When Ca3Ge4 (space group P63/m) is calculated with r²SCAN, the minimum anti-site pair energy is 2.18 eV.